CuCoAlO₄ in No. 76; r2SCAN+U; distance between the nearest aluminum and oxygen atoms 1.89 Å; distance between the nearest copper and oxygen atoms 1.89 Å; distance between the nearest cobalt and oxygen atoms 1.91 Å
Cd$_2$Cl$_3$F in C2/m, No. 12; r2SCAN+rVV10; distance between the nearest cadmium and fluorine atoms 2.25 Å; distance between the nearest cadmium and chlorine atoms 2.58 Å
K₂PbMnI₆ in No. 148; r2SCAN+U+rVV10; distance between the nearest manganese and iodine atoms 2.92 Å; distance between the nearest lead and iodine atoms 3.21 Å; distance between the nearest potassium and iodine atoms 3.46 Å
Sr$_2$Pt$_3$CuGa$_4$ in P$\bar{4}$m2, No. 115; DFT-r2SCAN; distance between the nearest copper and gallium atoms 2.51 Å; distance between the nearest platinum and gallium atoms 2.51 Å; distance between the nearest strontium and platinum atoms 3.33 Å
Ni$_{14}$GaSi in P4/mmm, No. 123; DFT-r2SCAN; nearest-neighbour Ni–Ni distance 2.44 Å; distance between the nearest nickel and silicon atoms 2.46 Å; distance between the nearest nickel and gallium atoms 2.48 Å
Pd$_2$Se in C2/c, No. 15; DFT-r2SCAN; distance between the nearest palladium and selenium atoms 2.56 Å
Nb$_3$Cu$_2$ in I4/mmm, No. 139; DFT-r2SCAN; nearest-neighbour Cu–Cu distance 2.62 Å; distance between the nearest niobium and copper atoms 2.68 Å; nearest-neighbour Nb–Nb distance 2.80 Å
Ag$_3$IrBr$_7$ in Cm, No. 8; r2SCAN+rVV10; distance between the nearest iridium and bromine atoms 2.47 Å; distance between the nearest silver and bromine atoms 2.60 Å